Ga4PAs2Sb [I-4], -3% uniaxial strain along [110]
functional: HSE06 hybrid DFT
mean transverse strain ε$_{trans}$: 0.657 %

Zn$_2$CdMgS$_4$ [No. 121], under uniaxial strain of +0.75% in the [110] direction
functional: r2SCAN meta-GGA
mean transverse strain ε$_{trans}$: -0.233 %